Computed values

Task: estimate the r2SCAN result for WNi₂Pt₂ [C2/m] (remark: metallic, and in good metals electrons carry most of the heat).
Answer: Pugh's ratio B/G 2.59, speed of longitudinal sound waves 4.95 km/s, transverse acoustic velocity 2.50 km/s, Debye velocity 2.81 km/s, θ_Debye 352 K and minimum lattice thermal conductivity 0.98 W/(m K)

Task: estimate the r2SCAN result for ScHfZr4Ge4 [P4/m] (remark: metallic, and in good metals electrons carry most of the heat).
Answer: Pugh's ratio B/G 1.48, speed of longitudinal sound waves 5.64 km/s, transverse acoustic velocity 3.37 km/s, Debye velocity 3.73 km/s, θ_Debye 413 K and minimum lattice thermal conductivity 0.95 W/(m K)

Task: estimate the r2SCAN result for Pd₅Ag₄ [I4/mmm] (remark: metallic, and in good metals electrons carry most of the heat).
Answer: Pugh's ratio B/G 3.11, speed of longitudinal sound waves 4.29 km/s, transverse acoustic velocity 2.04 km/s, Debye velocity 2.29 km/s, θ_Debye 272 K and minimum lattice thermal conductivity 0.74 W/(m K)

Q: What does r2SCAN give for NaCdPO₄ [Pnma]?
A: The Pugh's ratio B/G is 2.33, the speed of longitudinal sound waves is 5.66 km/s, the transverse acoustic velocity is 2.96 km/s, the Debye velocity is 3.31 km/s, the θ_Debye is 422 K and the minimum lattice thermal conductivity is 1.2 W/(m K).

Task: estimate the r2SCAN+rVV10 result for SrSnSe2 [P4/mmm].
Answer: Pugh's ratio B/G 1.84, speed of longitudinal sound waves 4.08 km/s, transverse acoustic velocity 2.29 km/s, Debye velocity 2.55 km/s, θ_Debye 248 K and minimum lattice thermal conductivity 0.51 W/(m K)

Q: What does r2SCAN give for Zn₄Ga₄Al₃ [P1̄] (remark: metallic, and in good metals electrons carry most of the heat)?
A: The Pugh's ratio B/G is 3.87, the speed of longitudinal sound waves is 4.14 km/s, the transverse acoustic velocity is 1.81 km/s, the Debye velocity is 2.05 km/s, the θ_Debye is 239 K and the minimum lattice thermal conductivity is 0.67 W/(m K).

Task: estimate the r2SCAN+rVV10 result for Y₄PSe₂ [R3̄m] (remark: metallic, and in good metals electrons carry most of the heat).
Answer: Pugh's ratio B/G 1.61, speed of longitudinal sound waves 5.16 km/s, transverse acoustic velocity 3.01 km/s, Debye velocity 3.34 km/s, θ_Debye 339 K and minimum lattice thermal conductivity 0.72 W/(m K)

Q: What does r2SCAN give for InHfIrO₆ [P4₂nm]?
A: The Pugh's ratio B/G is 2.51, the speed of longitudinal sound waves is 6.15 km/s, the transverse acoustic velocity is 3.14 km/s, the Debye velocity is 3.51 km/s, the θ_Debye is 455 K and the minimum lattice thermal conductivity is 1.3 W/(m K).

Task: estimate the r2SCAN result for Sr2CaZn6 [P6/mmm] (remark: metallic, and in good metals electrons carry most of the heat).
Answer: Pugh's ratio B/G 2.51, speed of longitudinal sound waves 3.63 km/s, transverse acoustic velocity 1.85 km/s, Debye velocity 2.08 km/s, θ_Debye 214 K and minimum lattice thermal conductivity 0.49 W/(m K)

Q: What does r2SCAN give for SrCuAsF [P4/nmm] (remark: metallic, and in good metals electrons carry most of the heat)?
A: The Pugh's ratio B/G is 1.96, the speed of longitudinal sound waves is 4.50 km/s, the transverse acoustic velocity is 2.48 km/s, the Debye velocity is 2.76 km/s, the θ_Debye is 313 K and the minimum lattice thermal conductivity is 0.76 W/(m K).

Task: estimate the r2SCAN result for SrPdSn₂ [R3̄m] (remark: metallic, and in good metals electrons carry most of the heat).
Answer: Pugh's ratio B/G 2.07, speed of longitudinal sound waves 3.71 km/s, transverse acoustic velocity 2.01 km/s, Debye velocity 2.24 km/s, θ_Debye 223 K and minimum lattice thermal conductivity 0.48 W/(m K)

Q: What does r2SCAN give for LaRh₂P₂ [I4/mmm] (remark: metallic, and in good metals electrons carry most of the heat)?
A: The Pugh's ratio B/G is 2.21, the speed of longitudinal sound waves is 5.71 km/s, the transverse acoustic velocity is 3.03 km/s, the Debye velocity is 3.39 km/s, the θ_Debye is 392 K and the minimum lattice thermal conductivity is 0.99 W/(m K).

Task: estimate the r2SCAN result for Hf₂AlSi [Amm2] (remark: metallic, and in good metals electrons carry most of the heat).
Answer: Pugh's ratio B/G 1.74, speed of longitudinal sound waves 5.08 km/s, transverse acoustic velocity 2.90 km/s, Debye velocity 3.22 km/s, θ_Debye 366 K and minimum lattice thermal conductivity 0.88 W/(m K)

Task: estimate the r2SCAN+rVV10 result for Ba₄SiP₄ [P4₂/nmc].
Answer: Pugh's ratio B/G 2.07, speed of longitudinal sound waves 4.15 km/s, transverse acoustic velocity 2.25 km/s, Debye velocity 2.51 km/s, θ_Debye 239 K and minimum lattice thermal conductivity 0.49 W/(m K)

Q: What does r2SCAN give for Mn₂Pt₄Cu₃ [C2/m] (remark: metallic, and in good metals electrons carry most of the heat)?
A: The Pugh's ratio B/G is 2.66, the speed of longitudinal sound waves is 4.44 km/s, the transverse acoustic velocity is 2.22 km/s, the Debye velocity is 2.49 km/s, the θ_Debye is 309 K and the minimum lattice thermal conductivity is 0.86 W/(m K).

Q: What does r2SCAN+rVV10 give for C₁₁H₁₈O₃S₂ [C2]?
A: The Pugh's ratio B/G is 2.12, the speed of longitudinal sound waves is 3.55 km/s, the transverse acoustic velocity is 1.91 km/s, the Debye velocity is 2.13 km/s, the θ_Debye is 307 K and the minimum lattice thermal conductivity is 0.96 W/(m K).

Q: What does r2SCAN+rVV10 give for ordered Ba₀.₅Sr₀.₅SnSe₂ [P2/m]?
A: The Pugh's ratio B/G is 1.87, the speed of longitudinal sound waves is 3.95 km/s, the transverse acoustic velocity is 2.21 km/s, the Debye velocity is 2.46 km/s, the θ_Debye is 235 K and the minimum lattice thermal conductivity is 0.48 W/(m K).

Task: estimate the r2SCAN result for Ba₂Ag₃Zn₄In [P4̄m2] (remark: metallic, and in good metals electrons carry most of the heat).
Answer: Pugh's ratio B/G 4.67, speed of longitudinal sound waves 3.05 km/s, transverse acoustic velocity 1.24 km/s, Debye velocity 1.41 km/s, θ_Debye 146 K and minimum lattice thermal conductivity 0.37 W/(m K)

Task: estimate the r2SCAN result for LaRhPdIn [P-6m2] (remark: metallic, and in good metals electrons carry most of the heat).
Answer: Pugh's ratio B/G 3.00, speed of longitudinal sound waves 3.71 km/s, transverse acoustic velocity 1.78 km/s, Debye velocity 2.00 km/s, θ_Debye 214 K and minimum lattice thermal conductivity 0.52 W/(m K)

Task: estimate the r2SCAN result for Li₂In₂SiS₆ [Cc].
Answer: Pugh's ratio B/G 1.61, speed of longitudinal sound waves 4.20 km/s, transverse acoustic velocity 2.45 km/s, Debye velocity 2.72 km/s, θ_Debye 287 K and minimum lattice thermal conductivity 0.64 W/(m K)

Task: estimate the r2SCAN result for NaBa₂Cu₃O₆ [Fmmm].
Answer: Pugh's ratio B/G 2.44, speed of longitudinal sound waves 4.72 km/s, transverse acoustic velocity 2.43 km/s, Debye velocity 2.72 km/s, θ_Debye 333 K and minimum lattice thermal conductivity 0.90 W/(m K)

Task: estimate the r2SCAN+rVV10 result for In₇Br₉ [Pa3̄].
Answer: Pugh's ratio B/G 1.93, speed of longitudinal sound waves 2.45 km/s, transverse acoustic velocity 1.35 km/s, Debye velocity 1.51 km/s, θ_Debye 143 K and minimum lattice thermal conductivity 0.29 W/(m K)

Task: estimate the r2SCAN result for BaMg₁₁Al [C2/m] (remark: metallic, and in good metals electrons carry most of the heat).
Answer: Pugh's ratio B/G 1.40, speed of longitudinal sound waves 5.67 km/s, transverse acoustic velocity 3.43 km/s, Debye velocity 3.79 km/s, θ_Debye 388 K and minimum lattice thermal conductivity 0.82 W/(m K)

Task: estimate the r2SCAN result for CuIrS₂ [C2/m].
Answer: Pugh's ratio B/G 2.72, speed of longitudinal sound waves 4.80 km/s, transverse acoustic velocity 2.38 km/s, Debye velocity 2.68 km/s, θ_Debye 312 K and minimum lattice thermal conductivity 0.82 W/(m K)

Task: estimate the r2SCAN+rVV10 result for Ba2SrAl2As4 [C2/m].
Answer: Pugh's ratio B/G 1.67, speed of longitudinal sound waves 4.06 km/s, transverse acoustic velocity 2.34 km/s, Debye velocity 2.60 km/s, θ_Debye 255 K and minimum lattice thermal conductivity 0.53 W/(m K)

Task: estimate the r2SCAN result for Y₃ScSi₂C [Immm] (remark: metallic, and in good metals electrons carry most of the heat).
Answer: Pugh's ratio B/G 1.40, speed of longitudinal sound waves 6.46 km/s, transverse acoustic velocity 3.91 km/s, Debye velocity 4.32 km/s, θ_Debye 459 K and minimum lattice thermal conductivity 1.0 W/(m K)

Q: What does r2SCAN+rVV10 give for C₁₈H₄CuF₁₀N₂O₄ [P1̄]?
A: The Pugh's ratio B/G is 2.59, the speed of longitudinal sound waves is 3.29 km/s, the transverse acoustic velocity is 1.66 km/s, the Debye velocity is 1.86 km/s, the θ_Debye is 247 K and the minimum lattice thermal conductivity is 0.73 W/(m K).

Q: What does r2SCAN+rVV10 give for C₁₂H₁₆Cl₄N₂O₆Pd [P1̄]?
A: The Pugh's ratio B/G is 2.83, the speed of longitudinal sound waves is 3.75 km/s, the transverse acoustic velocity is 1.84 km/s, the Debye velocity is 2.06 km/s, the θ_Debye is 279 K and the minimum lattice thermal conductivity is 0.85 W/(m K).

Q: What does r2SCAN+rVV10 give for C12H28N6NiS2 [P-1]?
A: The Pugh's ratio B/G is 2.13, the speed of longitudinal sound waves is 3.58 km/s, the transverse acoustic velocity is 1.93 km/s, the Debye velocity is 2.15 km/s, the θ_Debye is 314 K and the minimum lattice thermal conductivity is 0.99 W/(m K).

Task: estimate the r2SCAN result for CaFe₆As₄ [P6̄m2] (remark: metallic, and in good metals electrons carry most of the heat).
Answer: Pugh's ratio B/G 1.48, speed of longitudinal sound waves 4.81 km/s, transverse acoustic velocity 2.87 km/s, Debye velocity 3.18 km/s, θ_Debye 382 K and minimum lattice thermal conductivity 0.96 W/(m K)

Task: estimate the r2SCAN result for SrCa₆Zn₂ [C2/m] (remark: metallic, and in good metals electrons carry most of the heat).
Answer: Pugh's ratio B/G 1.63, speed of longitudinal sound waves 4.00 km/s, transverse acoustic velocity 2.33 km/s, Debye velocity 2.58 km/s, θ_Debye 233 K and minimum lattice thermal conductivity 0.44 W/(m K)

Q: What does r2SCAN give for Ni₂Rh₄Sn₂B [I4/mmm] (remark: metallic, and in good metals electrons carry most of the heat)?
A: The Pugh's ratio B/G is 2.47, the speed of longitudinal sound waves is 5.52 km/s, the transverse acoustic velocity is 2.83 km/s, the Debye velocity is 3.17 km/s, the θ_Debye is 395 K and the minimum lattice thermal conductivity is 1.1 W/(m K).